Calculated properties

Q: What does r2SCAN meta-GGA give for cadmium germanium nitride (I-42d)?
A: The total spin moment is 0.00 μB/formula unit.

Task: estimate the HSE06 hybrid DFT result for L10 MnRh (P4/mmm) (remark: other calculations of this phase find no net moment).
Answer: total spin moment 5.03 μB/formula unit

Q: What does r2SCAN meta-GGA give for Mn2FeB2 (P4/mbm)?
A: The total spin moment is 6.54 μB/formula unit.

Task: estimate the DFT (PBEsol) result for PrPa15N16 (Im-3m) (remark: 4f moments left out).
Answer: total spin moment 0.00 μB/formula unit

Q: What does r2SCAN meta-GGA give for TiV3Ru4 (Pmmm)?
A: The total spin moment is 2.2 μB/formula unit.

Q: What does r2SCAN meta-GGA give for ZrCrSi4C6 (Pmm2) (remark: another spin order may be lower)?
A: The total spin moment is 1.83 μB/formula unit.

Q: What does r2SCAN meta-GGA give for ZrCuZn (P4_122)?
A: The total spin moment is 1.27 μB/formula unit.

Q: What does DFT (PBE) give for Pt2HfSn (P6_3/mmc)?
A: The total spin moment is 0.00 μB/formula unit.

Task: estimate the OFR2 result for MnPt3Se8 (C2/m) (remark: another spin order may be lower).
Answer: total spin moment 3.08 μB/formula unit

Q: What does r2SCAN+rVV10 give for Sc3Zr4Ge6Te (Pmmn)?
A: The total spin moment is 0.00 μB/formula unit.

Q: What does PBE+U give for Gd2FeGa7 (P4mm) (remark: another spin order may be lower)?
A: The total spin moment is 12.77 μB/formula unit.

Q: What does r2SCAN meta-GGA give for NiPtGe (P4/nmm)?
A: The total spin moment is 0.00 μB/formula unit.

Q: What does r2SCAN meta-GGA give for Na3In3OsO8 (R-3m)?
A: The total spin moment is 2.00 μB/formula unit.

Q: What does r2SCAN meta-GGA give for Hf4Ni3Rh (Pmm2)?
A: The total spin moment is 0.00 μB/formula unit.

Q: What does r2SCAN meta-GGA give for ThTiSiO6 (Cm)?
A: The total spin moment is 0.00 μB/formula unit.

Q: What does r2SCAN+rVV10 give for Ta4PTe4 (Pbam)?
A: The total spin moment is 0.00 μB/formula unit.

Task: estimate the r2SCAN meta-GGA result for CaGeO3 wollastonite (P-1).
Answer: total spin moment 0.00 μB/formula unit

Task: estimate the r2SCAN meta-GGA result for Pd3C2 (P-31m) (remark: the magnetic order is undecided).
Answer: total spin moment 1.32 μB/formula unit

Task: estimate the r2SCAN+D4 result for yttrium sesquichloride (C2/m).
Answer: total spin moment 0.00 μB/formula unit

Task: estimate the r2SCAN meta-GGA result for Hf3Ni4Ge4 (Immm).
Answer: total spin moment 0.00 μB/formula unit

Q: What does r2SCAN meta-GGA give for Co2NiN (C222_1)?
A: The total spin moment is 0.00 μB/formula unit.

Q: What does r2SCAN+U give for SrFeO2F (Ima2)?
A: The total spin moment is 0.00 μB/formula unit.

Task: estimate the PBE+U result for Gd2Co3Ge5 (Ibam) (remark: another spin order may be lower).
Answer: total spin moment 13.63 μB/formula unit

Q: What does PBEsol+SOC give for TiVPtS6 (Cm) (remark: another spin order may be lower)?
A: The total spin moment is 1.00 μB/formula unit.